| crystal | space group | case | method | result |
|---|---|---|---|---|
| TaO | P4/nmm | - | GGA-PBEsol | N(E) within ~0.2 eV of E_F 0.611 states/eV per atom; mean Fermi speed 4.020 10⁵ m/s |
| Ru5RhPt2 | P3m1, no. 156 | uniaxial [11-20] strain of +1.5% | r²SCAN | N(E) within ~0.2 eV of E_F 1.006 states/eV per atom; E(ε) − E(0) 3.715 meV/atom; uniaxial stress (+ tensile, − compressive) 5.700 GPa |
| HfPd2Cu | I4/mmm | - | r2SCAN+SOC | N(E) within ~0.2 eV of E_F 0.361 states/eV per atom; mean Fermi speed 5.572 10⁵ m/s |
| lutetium monotelluride | P-6m2, no. 187 | keeping the HfTe lattice | HISS | N(E) within ~0.2 eV of E_F 0.735 states/eV per atom; mean Fermi speed 4.918 10⁵ m/s |
| Ta4GaC2P | P-6m2, no. 187 | - | GGA-PBEsol | N(E) within ~0.2 eV of E_F 0.325 states/eV per atom; G_H 132.6 GPa; E_VRH 332.6 GPa; single-crystal elastic constant C11 371.5 GPa; single-crystal elastic constant C12 109.8 GPa; single-crystal elastic constant C13 184.1 GPa |
| Hf2VTiN4 | Pmm2, no. 25 | keeping the Hf2ZrTiN4 lattice | HSE | N(E) within ~0.2 eV of E_F 0.214 states/eV per atom; spin polarisation in the vicinity of the Fermi level -31.97 %; maximum local spin moment 2.088 Bohr magnetons |
| Ti4Mo | I4/m | (110) surface, 10.1 Å film | HSE | N(E) within ~0.2 eV of E_F 0.975 states/eV per atom |
| AgAlB4 | P6/mmm, no. 191 | - | TM | N(E) within ~0.2 eV of E_F 0.143 states/eV per atom |